Computed values

Crystal  Symmetry  Case  Method  Result
hexagonal Mg3MnN3  P6_3/mmc  -  r2SCAN  Vzz(Mg) 2.79 ×10²¹ V/m²; Mg quadrupolar asymmetry parameter ηQ 0.52; modulus of the magnesium nuclear quadrupole coupling e²Qq/h 13.4 MHz; maximum magnesium nuclear quadrupole resonance (NQR) frequency 3.84 MHz; Vzz(Mn) -2.96 ×10²¹ V/m²; Mn quadrupolar asymmetry parameter ηQ 0.00
Ca2CuSn  P4/mmm  -  r2SCAN  Vzz(Ca) -0.85 ×10²¹ V/m²; Ca quadrupolar asymmetry parameter ηQ 0.00; modulus of the calcium nuclear quadrupole coupling e²Qq/h 0.838 MHz; maximum calcium nuclear quadrupole resonance (NQR) frequency 0.180 MHz; Vzz(Cu) 1.65 ×10²¹ V/m²; Cu quadrupolar asymmetry parameter ηQ 0.00
monoclinic Cs2K4Cu2O5  C2  -  r2SCAN+U  mean atomic spin moment of copper including its induced spin density 1 Bohr magnetons
CsK(OH)2  P21  -  the RPA on the volume (on r2SCAN's orbitals)  equilibrium volume V0 within the random phase approximation (RPA) 16.43 Å³ per atom
Ho2Cu(SO4)2(TeO3)2  P-1  at 300 K  r2SCAN  heat-carrier mean free path (median) 21 nm; median vg (heat carriers) 2.3 km/s; median lifetime of heat-carrying phonons 7.7 ps
orthorhombic Cu4Au11Zn9  Cmmm  -  r2SCAN  plasma energy 6.60 eV; Fermi-surface rms average of vF 10.2 ×10⁵ m/s; product of electrical resistivity ρ and carrier mean free path λ 12.1 ×10⁻¹⁶ Ω m²; smallest principal plasma frequency 6.37 eV; max. plasma freq. 6.90 eV; figure of merit ρλ along the optimal transport axis 10.6 ×10⁻¹⁶ Ω m²
monoclinic MnV2Te6  C2/m  -  r2SCAN+rVV10  Vzz(Mn) -1.26 ×10²¹ V/m²; Mn quadrupolar asymmetry parameter ηQ 0.43; modulus of the manganese nuclear quadrupole coupling e²Qq/h 10.1 MHz; maximum manganese nuclear quadrupole resonance (NQR) frequency 2.92 MHz; Vzz(V) 2.94 ×10²¹ V/m²; V quadrupolar asymmetry parameter ηQ 0.64
SrLa2ZrO6  R3  -  HSE06  theoretical Eg 5.74 eV